{"formula": "IrSbS", "sg": "Pmn2_1, orthorhombic", "xc": "DFT (r2SCAN)", "cell volume V [Å³]": 116.4, "number of formula units Z": 2}